Task: estimate the HSE06 result for As on Si's site next to N on O's site in α-quartz SiO2 [P3221].
Answer: E(0/+) - E_VBM 1.58 eV and E_CBM - E(0/+) 6.20 eV

Task: estimate the HSE06 result for an Al dopant on a Zn site in Cu2 S2 Se2 Si1 Zn1 [C2, monoclinic].
Answer: E(0/+) - E_VBM 2.03 eV and E_CBM - E(0/+) 0.03 eV

Task: estimate the r²SCAN+rVV10 with HSE06 band edges result for Ca vacancy in BaCa5Te6 [C2/m] (site 4g at 0 0.33 0).
Answer: E(2−/−) - E_VBM 0.50 eV and E_CBM - E(2−/−) 1.76 eV

Q: What does r²SCAN+rVV10 with HSE06 band edges give for antisite Sb on the Ge sublattice in Ba2 Ge1 S10 Sb4 [P42/mbc, tetragonal]?
A: The E(−/+) - E_VBM is 1.19 eV and the E_CBM - E(−/+) is 0.67 eV.